Simulation summary

La2 Rh1 Sc1 Zn2 (#139) / HSE06 / unit cell volume (Z = 4) 552.9 Å³
C3 Ti5 W1 (#8) / PET-MAD-S 1.6 (machine-learned potential) / unit cell volume (Z = 2) 232.9 Å³
Bi1 Ca2 Sb2 (#71) / r2SCAN / unit cell volume 304.9 Å³ / number of atoms in the cell 10 / volume per atom 30.49 Å³
Bi2 Li1 Na1 O12 Ti4 (#38) / SevenNet-0 (machine-learned potential) / unit cell volume 537.6 Å³ / number of formula units Z 2
La3Cu2In3 (C2/m) / r2SCAN+rVV10 / unit cell volume (Z = 2) 406.9 Å³ / volume per atom 25.43 Å³
Al3 B1 O6 (#31) / r2SCAN / unit cell volume (Z = 2) 167.2 Å³
Ga1 In1 Sb2 Se2 Te4 (#6) / r2SCAN+D3(BJ) / unit cell volume (10 atoms) 289.4 Å³ / volume per atom 28.94 Å³
B4 Dy1 O12 V3 (#155) / PBE+U / unit cell volume (hexagonal axes, 60 atoms) 623.4 Å³ / volume per atom 10.39 Å³